tetragonal SSb$_4$Y$_5$ (I4/m)
functional: r2SCAN+rVV10, with independent particles
film's extinction coefficient k at 248 nm: 2.07
film's refractive index n at 248 nm: 2.27